formula; space group; system; functional; remark; result; experiment
ordered Al₀.₂₅In₀.₇₅N; P4̄3m; -; MS2; doubtful; harmonic average of the effective mass of holes over crystal directions 0.948 m₀; -
InB2N3; P3m1; -; r2SCAN; -; harmonic average of the effective mass of holes over crystal directions 0.596 m₀; -
cubic mercuric fluoride; -; at 1.5 GPa; PBEsol; -; harmonic average of the effective mass of holes over crystal directions 2.393 m₀; -
beta-sodium azide; -; -; PBEsol; -; "harmonic average of the effective mass of holes over crystal directions 2.239 m₀; c11 34.96 GPa; c12 12.63 GPa; c13 20.50 GPa; c33 96.21 GPa"; -
2H-tin disulfide; P3̄m1; -3% biaxial (0001) strain at constant perpendicular cell length; LDA (VWN); -; harmonic average of the effective mass of holes over crystal directions 0.494 m₀; -
zinc blende beryllium selenide; -; -; PBEsol; -; "harmonic average of the effective mass of holes over crystal directions 0.352 m₀; isotropic shear modulus μ (Hill approximation) 54.17 GPa; Young's modulus (Voigt–Reuss–Hill average) 132.8 GPa; c11 132.5 GPa; c12 54.80 GPa"; -
AlGa₂ScO₆; R3; -; PBE; doubtful; harmonic average of the effective mass of holes over crystal directions 2.157 m₀; -
ordered Sc₀.₅Al₀.₅N; R3̄m; -1.6% equibiaxial strain in (0001); PBEsol; -; "harmonic average of the effective mass of holes over crystal directions 0.479 m₀; strain energy per atom 9.381 meV/atom; mean biaxial stress (tension positive) -9.658 GPa"; -
B3 titanium carbide; -; -; r2SCAN; doubtful; harmonic average of the effective mass of holes over crystal directions 0.912 m₀; -
B4PAsSb2; I-42m; -; PBEsol; -; "harmonic average of the effective mass of holes over crystal directions 0.236 m₀; isotropic shear modulus μ (Hill approximation) 106.6 GPa; Young's modulus (Voigt–Reuss–Hill average) 249.5 GPa; c11 234.1 GPa; c12 70.70 GPa"; -
γ-tungsten trioxide; -; +1% [010] uniaxial strain; PBEsol; doubtful; harmonic average of the effective mass of holes over crystal directions 1.741 m₀; -
Al₂YLaO₆; I4̄2m; -4.5% uniaxial deformation along [001], cell otherwise fixed; PBE; doubtful; harmonic average of the effective mass of holes over crystal directions 1.998 m₀; -
rock-salt BaTe; Fm-3m; +2% biaxial strain in the (110) plane; PBEsol; -; "harmonic average of the effective mass of holes over crystal directions 0.368 m₀; isotropic shear modulus μ (Hill approximation) 17.04 GPa; Young's modulus (Voigt–Reuss–Hill average) 42.67 GPa; strain energy per atom 5.741 meV/atom; mean biaxial stress (tension positive) 1.111 GPa"; -
Zn₂Mg₂S₃Se; P3m1; +2.4% equibiaxial strain in (101̄0); revPBE+SOC; -; harmonic average of the effective mass of holes over crystal directions 0.582 m₀; -
YLa₃O₆; Pm; -1.5% equibiaxial strain in (001); r2SCAN; doubtful; harmonic average of the effective mass of holes over crystal directions 1.544 m₀; -
Mg₂CaSb₂; P3̄m1; -1.5% biaxial (0001) strain at constant perpendicular cell length; LDA; -; "harmonic average of the effective mass of holes over crystal directions 0.211 m₀; strain energy per atom 4.769 meV/atom; mean biaxial stress (tension positive) -1.922 GPa"; -
Nb₂SeS₃Br₄; Cm; -; rev-vdW-DF2; -; harmonic average of the effective mass of holes over crystal directions 1.803 m₀; -
ordered In₀.₂₅Ga₀.₇₅Se; P3m1; -; r2SCAN; -; harmonic average of the effective mass of holes over crystal directions 0.256 m₀; -
BAl₂P₂As; I4̄m2; -; PBE; -; harmonic average of the effective mass of holes over crystal directions 0.288 m₀; -
ZrTiCo2Sb2; P-4m2; -; PBEsol; -; "harmonic average of the effective mass of holes over crystal directions 1.169 m₀; isotropic shear modulus μ (Hill approximation) 82.13 GPa; Young's modulus (Voigt–Reuss–Hill average) 208.8 GPa; c11 259.7 GPa; c12 113.3 GPa"; -
WZrBi₂O₈; C2; +1.2% equibiaxial strain in (010); PBEsol; -; "harmonic average of the effective mass of holes over crystal directions 0.734 m₀; strain energy per atom 2.962 meV/atom; mean biaxial stress (tension positive) 3.213 GPa"; -
perovskite potassium magnesium fluoride; -; at 9 GPa; PBEsol; doubtful; harmonic average of the effective mass of holes over crystal directions 2.228 m₀; -
Sn₂ZrS₆; C2/m; -2.25% biaxial (001) strain at constant perpendicular cell length; LDA; -; harmonic average of the effective mass of holes over crystal directions 0.634 m₀; -
famatinite-type In₀.₂₅Ga₀.₇₅P; I4̄2m; -; LDA; -; harmonic average of the effective mass of holes over crystal directions 0.198 m₀; -
zinc blende cadmium selenide; F4̄3m; +1% equibiaxial strain in (001); RPBE; -; "harmonic average of the effective mass of holes over crystal directions 0.158 m₀; strain energy per atom 0.633 meV/atom; mean biaxial stress (tension positive) 0.398 GPa"; unstrained CdSe (P63mc): hole mass 0.6 m_e (density-of-states)
ordered MgSe₀.₂Te₀.₈; R3m; -; PBEsol; -; harmonic average of the effective mass of holes over crystal directions 0.461 m₀; -
InAgSSe; Cc; -; mBJ; -; harmonic average of the effective mass of holes over crystal directions 0.459 m₀; -
Rb4I3Br; Pm-3m; -; optB88-vdW; -; "harmonic average of the effective mass of holes over crystal directions 1.123 m₀; isotropic shear modulus μ (Hill approximation) 6.33 GPa; Young's modulus (Voigt–Reuss–Hill average) 16.31 GPa; largest normal-mode wavenumber at the simulation cell's Brillouin-zone center 95.74 cm⁻¹; mixing enthalpy with respect to Fm3̄m RbI and Fm3̄m RbBr 12.86 meV/atom; Hill-averaged Poisson ratio 0.288"; -
AlGa₂N₃; I4̄m2; same cell size and shape as In₂AlN₃; LDA; -; harmonic average of the effective mass of holes over crystal directions 0.292 m₀; -
ordered Mg₀.₅Hg₀.₅S; P4̄m2; -; LDA; -; "harmonic average of the effective mass of holes over crystal directions 0.338 m₀; isotropic shear modulus μ (Hill approximation) 16.91 GPa; Young's modulus (Voigt–Reuss–Hill average) 46.60 GPa; c11 95.78 GPa; c12 43.74 GPa"; -
AlGaPSb; Pmm2; -; WC; doubtful: the gap is so narrow that the bands may be inverted; harmonic average of the effective mass of holes over crystal directions 0.148 m₀; -
NaSbF6; Fm-3m; -; LDA; doubtful; harmonic average of the effective mass of holes over crystal directions 4.226 m₀; -